{"compound": "MgTi4GaN2", "space_group": "P-6m2", "method": "DFT-r2SCAN", "unscreened plasma energy of free electrons [eV]": 2.41, "least unscreened plasma energy over polarisations [eV]": 1.67, "lowest plasmon [eV]": 15.04, "sunlight absorbed by an opaque piece [%]": 46, "daylight through a 10 nm film [%]": 24, "width of hyperbolic range [eV]": 0.00}
{"compound": "LaPd5", "space_group": "Cmmm", "method": "DFT-r2SCAN", "nearest neighbours (Pd–Pd) [Å]": 2.77, "nearest neighbours (La–Pd) [Å]": 2.93}
{"compound": "Ni12Pd2Si7", "space_group": "P-6", "method": "DFT-r2SCAN", "nearest neighbours (Ni–Si) [Å]": 2.24, "nearest neighbours (Pd–Si) [Å]": 2.64}
{"compound": "BiCr2GeO8", "space_group": "Cmmm", "method": "r2SCAN+U", "unscreened plasma energy of free electrons [eV]": 1.17, "least unscreened plasma energy over polarisations [eV]": 0.64, "lowest plasmon [eV]": 0.68, "width of clear window above plasmon [eV]": 1.13, "sunlight absorbed by an opaque piece [%]": 81, "daylight through a 10 nm film [%]": 77}
{"compound": "SrHCl (001) on ZnIn2Se4 (100)", "method": "r2SCAN+rVV10 with HSE06 band edges", "valence offset (film less substrate) [eV]": 0.00, "conduction offset (film less substrate) [eV]": 3.22}
{"compound": "Ti5Mn4In", "space_group": "P4/mmm", "method": "DFT-r2SCAN", "net moment [μB per atom]": 0.21}
{"compound": "Y3Ag4Zn2", "space_group": "C2/m", "method": "DFT-r2SCAN", "colour CIELAB (L*)": 85, "colour CIELAB (a*)": -3, "colour CIELAB (b*)": 18, "colour CIELAB (C*)": 18}
{"compound": "YZrTaO6", "space_group": "P-31c", "method": "DFT-r2SCAN", "shear modulus (Hill average) [GPa]": 77.17, "Young's modulus (Hill average) [GPa]": 199.5, "elastic constant C11 [GPa]": 324.1, "elastic constant C12 [GPa]": 152.7, "elastic constant C13 [GPa]": 105.4}
{"compound": "Y2Sc2O", "space_group": "P4/mmm", "method": "DFT-r2SCAN", "states at the Fermi level per eV per atom of its element (Y 4d)": 0.98, "states at the Fermi level per eV per atom of its element (Sc 3d)": 1.28, "states at the Fermi level per eV per atom of its element (O 2p)": 0.032}
{"compound": "ScAl2BN4", "space_group": "P2/m", "method": "DFT-HSE06", "calculated band gap [eV]": 2.64}
{"compound": "CrNiRuRh", "space_group": "Pmmm", "method": "DFT-r2SCAN", "electrons per atom (filled shells, Rh 4d)": 8.3, "band centre from the Fermi level (filled shells, Rh 4d) [eV]": -3.17}
{"compound": "C (carbon)", "space_group": "C2/m", "system": "+1% axial strain along [100] at fixed cross-section", "experiment": "unstrained C (diamond): smallest direct gap = 7.3 eV (E0' transition)", "method": "DFT (LDA)", "calculated smallest direct gap [eV]": 4.771}
{"compound": "Ba2CeSnO6", "space_group": "Fm-3m", "method": "r2SCAN shifted to the HSE06 gap", "refractive index at long wavelengths": 1.99, "electronic permittivity": 3.97, "refractive index at 589 nm": 2.04, "Abbe number": 32, "onset of direct absorption at 1 per μm [eV]": 4.58, "calculated onset above band gap [eV]": 0.30}
{"compound": "Mn5C2", "space_group": "C2/c", "method": "DFT-PBEsol", "density of states within about 0.4 eV of the Fermi level [states/eV per atom]": 1.113}
{"compound": "Ba8Pt3Ag", "space_group": "R-3m", "method": "r2SCAN+rVV10", "volume [Å³ per atom]": 45.2}
{"compound": "As2Te3 (201) on tetragonal HfO2 (001)", "method": "r2SCAN+rVV10 with HSE06 band edges", "valence offset (film less substrate) [eV]": 3.61, "conduction offset (film less substrate) [eV]": -2.03}
{"compound": "MnPd5Bi", "space_group": "P4/mmm", "system": "↑↑↓", "method": "GAM", "remark": "doubtful", "energy relative to the parallel start [meV per Mn atom]": 20.31}
{"compound": "2D heterostructure PtTeSe/MoSTe", "method": "r2SCAN+rVV10 with HSE06 band edges", "remark": "unreliable, as it has next to no gap", "electron barrier from the lower sheet into the upper [eV]": -1.028}
{"compound": "Sr2IrN2", "space_group": "I4/mmm", "method": "PBEsol+DMFT at 600 K", "magnetic ions' share of the states at the poorer edge of the gap by DMFT, taken as 0 if there is no gap or a wide band sets it [%]": 0.00}
{"compound": "SrMnSeO6", "space_group": "P312", "method": "PBEsol+DMFT", "largest lasting moment of a d shell in the paramagnet [μB]": 2.939, "largest instantaneous moment of a d shell [μB]": 3.148}
{"compound": "BaNpO4(OH)·H2O", "space_group": "P-1", "method": "DFT-r2SCAN", "rms displacement along one axis at 0 K (Ba) [Å]": 0.039, "rms displacement along one axis at 0 K (Np) [Å]": 0.030, "rms displacement along one axis at 0 K (O) [Å]": 0.069, "rms displacement along one axis at 0 K (H) [Å]": 0.148}
{"compound": "LaFe3(BO3)4", "space_group": "R32", "method": "r2SCAN+U", "mean phonon frequency (La) [cm-1]": 124, "mean phonon frequency (Fe) [cm-1]": 248, "mean phonon frequency (B) [cm-1]": 886, "mean phonon frequency (O) [cm-1]": 496}
{"compound": "SrTh(BO3)2", "space_group": "R-3", "method": "DFT-r2SCAN", "volume [Å³ per atom]": 13.8}
{"compound": "Ni2PtSn", "space_group": "P4/mmm", "method": "DFT-r2SCAN", "resistivity times mean free path along worst axis [×10⁻¹⁶ Ω m²]": 26.7}